When VZn [Cmme] is calculated with r2SCAN, the free-carrier plasma frequency is 4.73 eV, the rms band velocity at the Fermi level is 4.87 ×10⁵ m/s, the λ × ρ0 is 12.0 ×10⁻¹⁶ Ω m², the minimum plasma frequency is 3.64 eV, the Drude plasma energy (maximum over directions) is 5.56 eV and the figure of merit ρλ along the optimal transport axis is 8.52 ×10⁻¹⁶ Ω m².
When BaRhAs [#198] is calculated with r2SCAN+rVV10, the free-carrier plasma frequency is 2.25 eV, the rms band velocity at the Fermi level is 4.32 ×10⁵ m/s and the λ × ρ0 is 42.6 ×10⁻¹⁶ Ω m².